Simulation summary

At the DFT (r2SCAN) level, Ti$_4$CoS$_8$ (C2/m) shows a volume of the conventional unit cell of 459.4 Å³, a number of formula units Z of 2 and a volume per atom of 17.67 Å³.
At the DFT-PBEsol level, Pb3SnO6 (R-3) shows a volume of the conventional unit cell (hexagonal axes, 30 atoms) of 432.5 Å³.
According to r2SCAN+SOC, ZnNbHfC (P-3m1) has a volume of the conventional unit cell (Z = 2) of 123.1 Å³.
According to DFT-PBEsol, CuKSe (P-6m2) has a volume of the conventional unit cell of 70.33 Å³ and a number of formula units Z of 1.
At the DFT (r2SCAN) level, Ca6Pd5 (Immm) shows a volume of the conventional unit cell (Z = 2) of 518.5 Å³.
At the PET-OMat-S+D3(BJ) (machine-learned potential) level, C$_{10}$H$_8$I$_2$N$_2$Pt (C2/c) (remark: doubtful: it relaxed to a cell whose proportions differ from the given one's by over 8%) shows a volume of the conventional unit cell (Z = 4) of 1136 Å³.
At the hybrid DFT (HSE06) level, FrRbK2Cl4 (P2/m) shows a volume of the conventional unit cell (8 atoms) of 293.1 Å³.
At the DFT-PBE level, Sn$_3$Os$_3$Si$_4$ (Im-3m) shows a volume of the conventional unit cell of 721.2 Å³ and a number of formula units Z of 4.
According to hybrid DFT (HSE06), In$_2$Mg$_2$NaBa (P-3m1) has a volume of the conventional unit cell of 185.0 Å³ and a number of formula units Z of 1.
According to DFT (r2SCAN), V$_2$Sr$_2$BaO$_8$ (R-3m) has a volume of the conventional unit cell (hexagonal axes, Z = 3) of 566.3 Å³ and a volume per atom of 14.52 Å³.
According to r2SCAN+rVV10, WS$_4$ (C2/c) has a volume of the conventional unit cell (Z = 8) of 938.8 Å³.
At the r2SCAN+rVV10 level, Al2Si3O8(OH)2·H2O (P1) shows a volume of the conventional unit cell of 197.6 Å³, a number of formula units Z of 1 and a volume per atom of 9.880 Å³.
According to PET-OMat-S (machine-learned potential), Rh$_2$LaB$_2$N (I4/mmm) has a volume of the conventional unit cell of 152.7 Å³ and a number of formula units Z of 2.
According to DFT (r2SCAN), ZnHgSeTe (P3m1) has a volume of the conventional unit cell of 115.6 Å³, a number of formula units Z of 1 and a volume per atom of 28.91 Å³.
According to r2SCAN+rVV10, PdSr$_4$H$_3$O$_3$ (I4mm) has a volume of the conventional unit cell (22 atoms) of 325.4 Å³.
At the DFT (r2SCAN) level, Zr2Ni2Li (P4/mbm) shows a volume of the conventional unit cell (Z = 2) of 166.4 Å³.
At the r2SCAN+D3(BJ) level, mercury(I) tellurite (Hg$_2$TeO$_3$) (Pma2) shows a volume of the conventional unit cell (Z = 2) of 235.8 Å³ and a volume per atom of 19.65 Å³.
At the PET-MAD-S 1.6 (machine-learned potential) level, Ca2Au2AsP (P3m1) (remark: doubtful) shows a volume of the conventional unit cell of 130.0 Å³ and a number of formula units Z of 1.
According to SOGGA, Pd$_2$Ta$_5$ (I4/mmm) has a volume of the conventional unit cell (14 atoms) of 233.1 Å³.
At the vdW-DF-cx level, stannite InZn$_2$CuS$_4$ shows a volume of the conventional unit cell (Z = 2) of 323.2 Å³.
At the MACE-MPA-0 (machine-learned potential) level, cubic SrHfO3 (Pm-3m) shows a volume of the conventional unit cell of 70.98 Å³ and a number of atoms in the cell of 5.
According to HSE12, InNi$_4$Y (F-43m) has a volume of the conventional unit cell (Z = 4) of 340.0 Å³ and a volume per atom of 14.17 Å³.
According to PET-OMat-S (machine-learned potential), Al$_3$In$_2$MgY$_3$La$_3$ (Imm2) has a volume of the conventional unit cell (Z = 2) of 651.4 Å³.
According to optPBE-vdW, AuMgSrSiGe (C222$_1$) has a volume of the conventional unit cell (20 atoms) of 434.7 Å³.
At the DFT (r2SCAN) level, Ba32Y15AgO48F16 (Cm) shows a volume of the conventional unit cell (224 atoms) of 4162 Å³.
According to DFT-PBEsol, InGaSb$_2$ (P3m1) has a volume of the conventional unit cell of 126.3 Å³, a number of formula units Z of 1 and a volume per atom of 31.58 Å³.
According to DFT (r2SCAN), SnHgCd$_2$Te$_4$ (P1) has a volume of the conventional unit cell (8 atoms) of 273.4 Å³.
According to r2SCAN+rVV10, BiY$_3$Se$_6$ (Cmc2$_1$) has a volume of the conventional unit cell of 1085 Å³, a number of atoms in the cell of 40 and a volume per atom of 27.12 Å³.
At the r2SCAN+rVV10 level, SnGeS$_2$ (Pmc2$_1$) shows a volume of the conventional unit cell of 181.4 Å³, a number of formula units Z of 2 and a volume per atom of 22.68 Å³.
According to rigid-ion Morse (force field), SnTiCa$_2$O$_6$ (P4/mmm) has a volume of the conventional unit cell (Z = 1) of 121.9 Å³.
At the DFT (r2SCAN) level, orthorhombic bismuth metasilicate (Cmc2$_1$) shows a volume of the conventional unit cell (32 atoms) of 446.7 Å³.
At the DFT-PBE level, SnAgNi$_2$ (F-43m) shows a volume of the conventional unit cell (16 atoms) of 242.1 Å³.